Calculated properties

crystal; symmetry; theory; result
hexagonal close-packed rhodium; -; PET-OMAD-S (machine-learned potential); volume of the conventional unit cell (2 atoms) 26.95 Å³
Co12Zn3GaN3; R-3m; r2SCAN; "volume of the conventional unit cell (hexagonal axes) 600.8 Å³; number of formula units Z 3; volume per atom 10.54 Å³"
Hf6NiBi2; P-62m; PBEsol; "volume of the conventional unit cell 187.6 Å³; number of formula units Z 1"
Pt2B; P-3m1; PBE; volume of the conventional unit cell (3 atoms) 40.20 Å³
WPdNi4; F-43m; mBEEF; "volume of the conventional unit cell 277.2 Å³; number of atoms in the cell 24"
WMoTe4; P-6m2; LDA; "volume of the conventional unit cell 144.8 Å³; number of formula units Z 1; volume per atom 24.14 Å³"
ordered Ge0.4Si0.6O2; C2; PBE; volume of the conventional unit cell (30 atoms) 657.6 Å³
CuHg(SeO3)2; P21/c; r2SCAN0; volume of the conventional unit cell (40 atoms) 583.2 Å³
Sc2AsPO6; R3m; SevenNet-0 (machine-learned potential); volume of the conventional unit cell (hexagonal axes, Z = 3) 442.8 Å³
Nb2Cd; Fmmm; r2SCAN+rVV10; volume of the conventional unit cell (Z = 4) 222.2 Å³
hexagonal divanadium nitride; -; PET-OMAD-S (machine-learned potential); volume of the conventional unit cell (Z = 3) 91.36 Å³
Hg6SeTe5; P3m1; PBEsol; "volume of the conventional unit cell (Z = 1) 405.7 Å³; volume per atom 33.81 Å³"
In3GaSb4; P-43m; PBEsol; "volume of the conventional unit cell 264.9 Å³; number of formula units Z 1"
Sc5SbTe5; C2/m; rev-vdW-DF2; volume of the conventional unit cell (Z = 2) 589.8 Å³
zinc blende gallium antimonide; F-43m; LDA; "volume of the conventional unit cell 220.8 Å³; number of atoms in the cell 8"
SrMg5; P6/mmm; r2SCAN; "volume of the conventional unit cell 166.8 Å³; number of atoms in the cell 6"